HfZrVN3 in P63mc was studied in PBEsol+DMFT, where its γel equals 3.924 mJ/(mol K²).
Within r2SCAN meta-GGA, CoRu in No. 51 is found to have an energy above hull (E_hull) of 183 meV per atom, a cohesive energy of the solid of 5.33 eV per atom, a total density of states (TDOS) at EF of 0.98 per eV per atom, an unrenormalised electronic heat capacity coefficient of 4.62 mJ/(mol K²) and a ρ of 10.95 g cm⁻³.
Within PBEsol+DMFT, Pd3NiZn2 in No. 123 is found to have a γel of 21.942 mJ/(mol K²).
Within r2SCAN meta-GGA, YScNiRu in No. 216 is found to have an energy above hull (E_hull) of 54 meV per atom, a cohesive energy of the solid of 5.20 eV per atom, a total density of states (TDOS) at EF of 0.34 per eV per atom, an unrenormalised electronic heat capacity coefficient of 3.16 mJ/(mol K²) and a ρ of 6.89 g cm⁻³.
Within PBEsol+DMFT, Mo2VC in P63/mmc (on the lattice of Ti2VC) is found to have a γel of 14.228 mJ/(mol K²).
Within r2SCAN+U, FeCrF6 in No. 148 is found to have a vibrational contribution to the entropy at 50 K of 8.0 J/(mol K), a vibrational contribution to the entropy at 100 K of 37.6 J/(mol K), a vibrational contribution to the entropy at 200 K of 107.2 J/(mol K), a vibrational contribution to the entropy at 298 K of 166.4 J/(mol K), a vibrational contribution to the entropy at 600 K of 289.6 J/(mol K) and a vibrational contribution to the entropy at 1000 K of 388.0 J/(mol K).
La4Zn5Ge6 in No. 36 was studied in r2SCAN meta-GGA, where its energy above hull (E_hull) equals 9 meV per atom, its cohesive energy of the solid equals 3.76 eV per atom, its total density of states (TDOS) at EF equals 0.10 per eV per atom, its unrenormalised electronic heat capacity coefficient equals 3.5 mJ/(mol K²) and its ρ equals 6.54 g cm⁻³.
MgCrCo2B4 in No. 47 was studied in PBEsol+DMFT, where its γel equals 10.576 mJ/(mol K²).